Tl₂BeBr₄ (P2₁/m) by r²SCAN+rVV10 shifted to the HSE06 gap -> RI (long-wavelength limit) 2.08, high-frequency dielectric constant 4.31, n(589 nm) 2.15, Δn (long-wavelength limit) 0.041, Δn at 589 nm 0.045, Abbe's number 20
SrPb₂Se₃ (Immm) by r²SCAN+rVV10 shifted to the HSE06 gap -> RI (long-wavelength limit) 3.21, high-frequency dielectric constant 10.3, n(589 nm) 4.25, Δn (long-wavelength limit) 0.297, Δn at 589 nm 1.413, direct absorption onset at α = 1 μm⁻¹ 1.97 eV
Ba₃As₄ (Fdd2) by r²SCAN+rVV10 shifted to the HSE06 gap -> RI (long-wavelength limit) 3.07, high-frequency dielectric constant 9.41, n(589 nm) 3.86, Δn (long-wavelength limit) 0.451, Δn at 589 nm 1.685, direct absorption onset at α = 1 μm⁻¹ 1.32 eV
LaGaV2O8 (P-3m1) by r²SCAN shifted to the HSE06 gap -> RI (long-wavelength limit) 1.98, high-frequency dielectric constant 3.93, n(589 nm) 2.03, Δn (long-wavelength limit) 0.030, Δn at 589 nm 0.026, Abbe's number 29
C₁₈H₁₇BrN₂O₂ (P2₁) by r²SCAN+rVV10 shifted to the HSE06 gap -> RI (long-wavelength limit) 1.81, high-frequency dielectric constant 3.28, n(589 nm) 1.86, Δn (long-wavelength limit) 0.206, Δn at 589 nm 0.235, Abbe's number 21
BaSrYNbO₆ (P222) by r²SCAN shifted to the HSE06 gap -> RI (long-wavelength limit) 2.03, high-frequency dielectric constant 4.12, n(589 nm) 2.08, Δn (long-wavelength limit) 0.005, Δn at 589 nm 0.005, Abbe's number 31
Cs₃TiBr₆ (C2/c) by r²SCAN+U+rVV10 shifted to the HSE06 gap -> RI (long-wavelength limit) 1.73, high-frequency dielectric constant 2.98, n(589 nm) 1.77, Δn (long-wavelength limit) 0.020, Δn at 589 nm 0.025, direct absorption onset at α = 1 μm⁻¹ 3.87 eV
Sr₄Mn₃O₁₀ (Cmce) by r²SCAN+U shifted to the HSE06 gap -> RI (long-wavelength limit) 2.15, high-frequency dielectric constant 4.61, n(589 nm) 2.23, Δn (long-wavelength limit) 0.078, Δn at 589 nm 0.083, Abbe's number 18